SnGeSi4 (Cm)
functional: HSE06
conventional cell volume: 271.2 Å³
number of atoms in the cell: 12

Au2Nb5Zr (P-4m2)
functional: PBEsol
cell volume: 142.0 Å³
number of formula units Z: 1
volume per atom: 17.75 Å³

NiB (Pnma)
functional: PET-OMat-S (machine-learned potential)
unit cell volume (8 atoms): 64.36 Å³

CuBGeS4 (I-4)
functional: HSE06
cell volume V (14 atoms): 252.7 Å³

Al2Pt3Ba (P6/mmm)
functional: PBE
cell volume (6 atoms): 116.2 Å³

perovskite VMnO3 (Pnma)
functional: r2SCAN+U
conventional cell volume: 200.0 Å³
number of formula units Z: 4

cubic perovskite lanthanum manganese oxide
functional: CHGNet 0.3.0 (machine-learned potential)
unit cell volume (5 atoms): 61.34 Å³

Pd2LaSbAs (Cmcm)
functional: PBEsol
cell volume (Z = 4): 414.7 Å³

Hf2OBr5 (I4/mmm)
functional: SevenNet-l3i5 (machine-learned potential)
unit cell volume: 529.6 Å³
number of atoms in the cell: 16

TlLa5Se8 (I-4)
functional: r2SCAN+rVV10
volume of the unit cell: 761.9 Å³
number of formula units Z: 2

Nb4Na2O11 (R3c)
functional: r2SCAN
unit-cell volume (hexagonal axes): 1232 Å³
number of formula units Z: 6

GaInY2Se6 (P-6m2)
functional: LDA
volume of the unit cell: 262.6 Å³
number of formula units Z: 1

PbSrTeO6 (P312)
functional: PBEsol
unit cell volume: 136.9 Å³
number of formula units Z: 1
volume per atom: 15.21 Å³

Ga2Al4AsP5 (P1)
functional: WC
volume of the unit cell (12 atoms): 250.9 Å³

AlGaN2 (R3m)
functional: CHGNet 0.3.0 (machine-learned potential)
unit cell volume (hexagonal axes): 133.9 Å³
number of atoms in the cell: 12
volume per atom: 11.16 Å³

caesium hexafluorogermanate (Cs2GeF6) (Fm-3m)
functional: PBEsol
volume of the unit cell: 718.4 Å³
number of formula units Z: 4